Simulation summary

With r2SCAN+rVV10 and r2SCAN, we obtain for Ba5As2O2 [Ima2] a maximum longitudinal piezoelectric stress coefficient of 0.74 C/m², a longitudinal piezoelectric d constant maximised over direction of 21.7 pC/N, a maximum shear piezoelectric charge constant of 31.0 pC/N, an absolute hydrostatic piezoelectric constant d_h of 0.8 pC/N, a longitudinal g_max of 105 mV m/N and a maximum k_t² of 4.5 %. Calculations on P42/mnm TiO2(110) on 4H SiC(10-10) with r2SCAN+rVV10 with HSE06 band edges yield a barrier height for holes going from TiO2 to SiC of -1.33 eV and a barrier height for electrons going from SiC to TiO2 of -1.10 eV. Calculations on hexagonal NiMoP2 [P6_3/mmc, hexagonal] with HSE06 + SOC yield a relaxation-time-normalized electrical conductivity of the undoped crystal at 300 K of 230 ×10¹⁸ per Ω m s, a relaxation-time-normalized electrical conductivity of the undoped crystal at 600 K of 230 ×10¹⁸ per Ω m s and a relaxation-time-normalized electrical conductivity of the undoped crystal at 900 K of 230 ×10¹⁸ per Ω m s. Calculations on orthorhombic Au2Pt2Ca7 [Imm2, orthorhombic] with r2SCAN yield a bulk modulus B of 45 GPa. Calculations on cubic CuMoHf2 [Fm-3m, cubic] with r2SCAN yield a formation energy from the elements of -0.09 eV atom⁻¹. With PET-OMAD-S (machine-learned potential), we obtain for monoclinic SnAu5 [C2, monoclinic] a min. optical phonon freq. at Γ (imag. as negative) of 36.49 cm-1. Calculations on a (100)-oriented surface of orthorhombic strontium selenite (SrSeO3) [Pnma, orthorhombic] (O-terminated, with Se beneath, from the bulk band edges) with HSE06 yield a surface electron affinity χ of 1.13 eV. Calculations on a Tb_Ca center in trigonal Cu2CaS2 [P-3m1, trigonal] with HSE06 (remark: further charges may be stable; 4f levels left out) yield a (+/0) level relative to the valence band maximum of 2.40 eV and a (+/0) level's depth below the conduction band minimum of 0.02 eV. With r2SCAN, we obtain for monoclinic Zn3Ag2Y2 [C2/m, monoclinic] an imaginary part of the interband dielectric function at 3 eV of 7.1 and an imaginary part of the interband dielectric function at 5 eV of 5.9. Calculations on a nearest-neighbor C_Ge–Sn_Ge pair in germanium-I with r2SCAN yield a binding energy of the complex for (C_Ge-Sn_Ge) (q = 0) from C_Ge (q = 0) + Sn_Ge (q = 0) (energy cost of separating the pair) of 0.33 eV. With r2SCAN, we obtain for CuGeON [Pmc21] (remark: signs depend on the cell's orientation) a r23 (ionic) of 0.45 pm/V, a r33 (ionic) of 0.03 pm/V, a r42 (ionic) of -0.12 pm/V, a r51 (ionic) of 0.02 pm/V and a r13 (ionic) of -0.04 pm/V. With r2SCAN, we obtain for orthorhombic InZn2AuSr [Imm2, orthorhombic] a number of 5d electrons per gold atom in filled states of 9.7, an occupied Au 5d band centre relative to E_F of -4.80 eV, a number of 3d electrons per zinc atom in filled states of 10, an occupied Zn 3d band centre relative to E_F of -7.41 eV, a number of 5s electrons per indium atom in filled states of 1.6 and an occupied In 5s band centre relative to E_F of -5.57 eV.